At the r²SCAN level, Cu3Rh2Sc4 (C2/m) shows an electric field gradient Vzz at Rh of -9.13 ×10²¹ V/m² and a ηQ(Rh) of 0.18.

At the r2SCAN+rVV10 level, HfSc3Ag3Te8 (R-3m) shows an electric field gradient Vzz at Hf of -4.41 ×10²¹ V/m², a ηQ(Hf) of 0.00, a Hf quadrupolar coupling constant CQ (absolute value) of 359 MHz and a highest nuclear quadrupole resonance frequency of hafnium of 77.0 MHz.